Calculated properties

With SevenNet-l3i5 (machine-learned potential), we obtain for NaBrF6 (R-3m) a unit cell volume (hexagonal axes) of 381.1 Å³ and a number of atoms in the cell of 24. Calculations on Cr$_{3}$NbV$_{2}$N$_{6}$ (P3m1) with PET-OMat-S (machine-learned potential) yield a volume of the unit cell of 109.5 Å³ and a number of formula units Z of 1.